Calculated properties

Formula; Space group; Case; Functional; Remark; Result
CaMnGeO4; Pnma; at 600 K; r2SCAN+U; -; "phonon thermal conductivity 2.8 W/(m·K); lattice thermal conductivity κl in the absence of isotopic disorder 2.8 W/(m·K); lattice thermal conductivity including grain-boundary scattering (100 nm grains) 2.2 W/(m·K); lattice heat diffusivity 0.98 mm²/s; ρc_v 2.86 MJ/(m³ K); anharmonic phonon linewidth as a percentage of phonon frequency (weighted by heat capacity) 5.6"
Mg2FeTeO6; P1; temp. 300 K; r2SCAN+U; -; "lattice thermal conductivity κL in the a direction 8.2 W/(m·K); κ_lat (b axis) 7.9 W/(m·K); LTC along the c-axis 7.8 W/(m·K)"
CaV(CO3)2; R-3; temp. 300 K; r2SCAN+U; -; "phonon thermal conductivity 7.3 W/(m·K); lattice thermal conductivity κl in the absence of isotopic disorder 7.4 W/(m·K); lattice thermal conductivity including grain-boundary scattering (100 nm grains) 5.4 W/(m·K); lattice heat diffusivity 3.1 mm²/s; ρc_v 2.35 MJ/(m³ K); anharmonic phonon linewidth as a percentage of phonon frequency (weighted by heat capacity) 1.6"
La2Al2GeS8; Cmc21; at 600 K; DFT (r2SCAN); -; "phonon thermal conductivity 1.1 W/(m·K); lattice thermal conductivity κl in the absence of isotopic disorder 1.1 W/(m·K); lattice thermal conductivity including grain-boundary scattering (100 nm grains) 0.88 W/(m·K); lattice heat diffusivity 0.62 mm²/s; ρc_v 1.75 MJ/(m³ K); anharmonic phonon linewidth as a percentage of phonon frequency (weighted by heat capacity) 3.6"
CuCo3Sn2S8; Imm2; temp. 600 K; DFT (r2SCAN); "metallic, and in good metals electrons carry most of the heat; the lattice part leaves out scattering by electrons, so may be too high"; "lattice thermal conductivity κL in the a direction 3.3 W/(m·K); κ_lat (b axis) 3.4 W/(m·K); LTC along the c-axis 3.5 W/(m·K)"
AgGaGeSe4; I-4; temp. 300 K; r2SCAN+rVV10; -; "lattice thermal conductivity κL in the a direction 2.3 W/(m·K); κ_lat (b axis) 2.3 W/(m·K); LTC along the c-axis 2.5 W/(m·K)"
YGeF7; P21/c; temp. 600 K; DFT (r2SCAN); -; "phonon thermal conductivity 1.8 W/(m·K); lattice thermal conductivity κl in the absence of isotopic disorder 1.8 W/(m·K); lattice thermal conductivity including grain-boundary scattering (100 nm grains) 1.7 W/(m·K); lattice heat diffusivity 0.62 mm²/s; ρc_v 3.00 MJ/(m³ K); anharmonic phonon linewidth as a percentage of phonon frequency (weighted by heat capacity) 5.2"
Y3InO6; R-3; temp. 300 K; DFT (r2SCAN); -; "phonon thermal conductivity 12 W/(m·K); lattice thermal conductivity κl in the absence of isotopic disorder 12 W/(m·K); lattice thermal conductivity including grain-boundary scattering (100 nm grains) 6.4 W/(m·K); lattice heat diffusivity 5.3 mm²/s; ρc_v 2.31 MJ/(m³ K); anharmonic phonon linewidth as a percentage of phonon frequency (weighted by heat capacity) 1.5"